Computed values

PBEsol+D3(BJ) gives GeBiTe3 (R-3) a unit-cell volume (hexagonal axes, 30 atoms) of 913.7 Å³.
PET-OMat-S (machine-learned potential) predicts that VWCo2Si2 (Pmc21) has a unit cell volume (12 atoms) of 148.1 Å³ and a volume per atom of 12.34 Å³.
r²SCAN gives Cu2SiSe2S (Cc) a unit cell volume (24 atoms) of 465.6 Å³.
r²SCAN gives yttrium iron carbide (Y2Fe2C3) (C2/m) a unit cell volume (Z = 2) of 184.4 Å³ and a volume per atom of 13.17 Å³.
r²SCAN gives vanadium manganese phosphide (VMnP2) (Pmn21) a volume of the conventional unit cell (8 atoms) of 111.4 Å³ and a volume per atom of 13.92 Å³.
r2SCAN+rVV10 predicts that Na15SrO(CN2)7(OH) (Cm) has a volume of the conventional unit cell of 1014 Å³ and a number of formula units Z of 2.
MACE-MPA-0 (machine-learned potential) gives yttrium scandium indium nitride (YScIn2N4) (Cm) a unit cell volume (Z = 2) of 209.0 Å³.
PBEsol gives PdAuSn8 intermetallic (C222) a unit-cell volume of 483.1 Å³ and a number of atoms in the cell of 20.
r2SCAN+rVV10 gives CuCF6 (P21) a unit cell volume (Z = 2) of 209.6 Å³.
rev-vdW-DF2 predicts that ferrous chloride (R-3m) has a volume of the conventional unit cell (hexagonal axes, 9 atoms) of 183.6 Å³.
TPSS gives yttrium indium oxide (Y3InO) (Pm-3m) a conventional cell volume of 107.8 Å³ and a number of atoms in the cell of 5.
HSEsol predicts that MgCdSeS (P3m1) has a unit cell volume of 100.5 Å³ and a number of atoms in the cell of 4.